Simulation summary

* AgCoF3 (C2/m, #12): r2SCAN+U modulus of rigidity 14.3 GPa, modulus of elasticity 40.2 GPa, Poisson's coefficient ν 0.40, mass density 5.56 g cm⁻³, bulk modulus under hydrostatic loading 58.6 GPa, elastic anisotropy index Aᵁ 4.5
* stannite Cu2BeSnS4: DFT (r2SCAN) modulus of rigidity 37 GPa, modulus of elasticity 97 GPa
* AuTl2 (I4/mcm, #140): DFT (r2SCAN) modulus of rigidity 7.6 GPa, modulus of elasticity 21.5 GPa, Poisson's coefficient ν 0.42, mass density 13.1 g cm⁻³, bulk modulus under hydrostatic loading 45.2 GPa, elastic anisotropy index Aᵁ 0.90
* GeTa2O6 (Cc, #9): DFT (r2SCAN) modulus of rigidity 72.4 GPa, modulus of elasticity 182 GPa, Poisson's coefficient ν 0.26, mass density 7.74 g cm⁻³, bulk modulus under hydrostatic loading 122 GPa, elastic anisotropy index Aᵁ 0.53